MnFePtNi5 [Pmm2] by PBE (remark: another spin order may be lower) -> total magnetic moment per formula unit 9.68 μB
ThAu2As2 [P-3m1] by r²SCAN -> total magnetic moment per formula unit 0.00 μB
Y6GaSi2 [Immm] by r²SCAN -> M_tot per f.u. 0.00 Bohr magnetons
CuInTa2S4 [P3m1] by r2SCAN+rVV10 -> total spin moment 0.00 μB/formula unit